First-principles data

[r²SCAN] edgarbaileyite (Hg6O7Si2): vibrational entropy (50 K) = 96 J/(mol K), vibrational entropy (100 K) = 200 J/(mol K), vibrational entropy (200 K) = 351 J/(mol K), vibrational entropy (298 K) = 459 J/(mol K), vibrational entropy (600 K) = 684 J/(mol K), vibrational entropy (1000 K) = 866 J/(mol K)
[PBEsol+DMFT] CoGe2LaSi (Fmm2, #42): electronic heat capacity coefficient γ = 4.730 mJ/(mol K²)
[r²SCAN] AlAu3Nb12 (Pmmm, #47): energy above hull = 6 meV/atom, cohesive energy = 5.85 eV/atom, states at Fermi level = 1.39 per eV per atom, unenhanced Sommerfeld coefficient = 52.3 mJ/(mol K²), density = 10.17 g/cm³, formation energy with spin-orbit coupling = -0.188 eV/atom
[r2SCAN+rVV10] AgTeY2 (Cmcm, #63): energy above hull = 21 meV/atom, cohesive energy = 4.52 eV/atom, states at Fermi level = 0.57 per eV per atom, unenhanced Sommerfeld coefficient = 5.36 mJ/(mol K²), density = 6.39 g/cm³, formation energy with spin-orbit coupling = -0.924 eV/atom
[r²SCAN] Au6HfSc5 (Immm, #71): energy above hull = 29 meV/atom, cohesive energy = 4.70 eV/atom, states at Fermi level = 0.62 per eV per atom, unenhanced Sommerfeld coefficient = 17.4 mJ/(mol K²), density = 11.27 g/cm³, formation energy with spin-orbit coupling = -0.819 eV/atom
[PBEsol+DMFT] Fe3Ta2V (R-3m, #166), biaxially strained by +4.5% in the (0001) plane, cell otherwise fixed: electronic heat capacity coefficient γ = 31.176 mJ/(mol K²)
[PBEsol+DMFT] orthorhombic PdTi martensite: electronic heat capacity coefficient γ = 7.242 mJ/(mol K²)
[r2SCAN+rVV10] amorphous Si72Ca16P6Ti6 oxide (remark: a learned potential made the glass): vibrational entropy at 300 K = 1.84 k_B per atom, zero-point energy = 97.6 meV/atom
[PBEsol+DMFT] Nb2Sb3Si (P-4m2, #115): electronic heat capacity coefficient γ = 4.908 mJ/(mol K²)
[r²SCAN] scheelite-type scandium vanadate (ScVO4) (I41/a, #88): mean linear thermal expansion coefficient at 300 K = 6.609 10⁻⁶/K, mean Grüneisen parameter at 300 K = 1.191, heat capacity at constant pressure at 300 K = 109.50 J/(mol K), entropy at 298.15 K = 99.12 J/(mol K) [observed: ScVO4 (zircon, I41/amd): linear thermal expansion coefficient 4.05 10⁻⁶/K (along a, 293 to 1473 K, high-temperature XRD)]
[r²SCAN] Hf6MgRh5 (Immm, #71): energy above hull = 99 meV/atom, cohesive energy = 6.28 eV/atom, states at Fermi level = 0.57 per eV per atom, unenhanced Sommerfeld coefficient = 16.2 mJ/(mol K²), density = 12.54 g/cm³, formation energy with spin-orbit coupling = -0.699 eV/atom
[r²SCAN] Cr2Co21B6 (Fm-3m): energy above hull = 60 meV/atom, cohesive energy = 5.02 eV/atom, states at Fermi level = 0.93 per eV per atom, unenhanced Sommerfeld coefficient = 63.8 mJ/(mol K²), density = 8.33 g/cm³
[PBEsol+DMFT] CoNi5Ti (I4mm, #107): electronic heat capacity coefficient γ = 111.79 mJ/(mol K²)
[PET-MAD, harmonic, on a structure that the potential relaxed and DFT didn't] Au4MoO4 (P21/c): ratio of the lowest phonon gap's upper edge to its lower (1 if there is no gap) by a learned potential = 1.03, zero-point energy by a learned potential = 49.2 meV per atom, vibrational entropy at 298 K by a learned potential = 279.9 J/(mol K)
[r²SCAN] Al3Co2Pt (P4/mmm, #123): energy above hull = 39 meV/atom, cohesive energy = 5.01 eV/atom, states at Fermi level = 0.26 per eV per atom, unenhanced Sommerfeld coefficient = 3.60 mJ/(mol K²), density = 8.73 g/cm³, formation energy with spin-orbit coupling = -0.680 eV/atom
[PBEsol+DMFT] titanium ditelluride (TiTe2) (P63mc, #186): electronic heat capacity coefficient γ = 4.665 mJ/(mol K²)